DFT results

[PBEsol] hexagonal CaCu₅ in P6/mmm: lowest optical phonon at the zone centre (negative if imaginary) = 104.3 cm⁻¹, mean linear thermal expansion coefficient at 300 K = 14.45 10⁻⁶/K, mean Grüneisen parameter at 300 K = 1.660, heat capacity at constant pressure at 300 K = 146.46 J/(mol K), entropy at 298.15 K = 203.64 J/(mol K)
[PET-OMAD-S (machine-learned potential)] half-Heusler ScPdSb in F-43m: lowest optical phonon at the zone centre (negative if imaginary) = 166.4 cm⁻¹, mean linear thermal expansion coefficient at 300 K = 10.02 10⁻⁶/K, mean Grüneisen parameter at 300 K = 1.612, heat capacity at constant pressure at 300 K = 72.06 J/(mol K), entropy at 298.15 K = 103.77 J/(mol K)